DFT results

As2TeSe2 (space group Cm); r2SCAN+rVV10; net magnetisation per formula unit 0.00 μ_B
CaTh2Cu3Si3 (space group P-6m2); DFT-r2SCAN; net magnetisation per formula unit 0.00 μ_B
K3O(NO2) (space group I4cm); DFT-PBE; magnetic moment per formula unit 0.00 μB
ZrNbNi (space group Pnma); DFT-r2SCAN; net moment per formula unit 0.00 μB